formula & space group & functional & result \\
\hline
InRuSn4 & I4/mcm & r2SCAN & cell volume (24 atoms) 557.6 Å³ \\
MgNiO2 & P4/mmm & MACE-MPA-0 (machine-learned potential) & cell volume 38.57 Å³; number of atoms in the cell 4 \\